DFT results

When O8 P2 Sr1 Ti1 (space group C2/m) is calculated with mBEEF, the volume of the unit cell (24 atoms) is 316.3 Å³.

We ran DFT (PBEsol) on Si2 Sn1 (space group P2/m) and found that its volume of the unit cell (12 atoms) is 292.8 Å³ and its volume per atom is 24.40 Å³.